| Compound | Space group | Functional | Volume of the unit cell [Å³] | Number of atoms in the cell |
|---|---|---|---|---|
| WTeO6 | P4/mmm | PBE | 112.1 | 8 |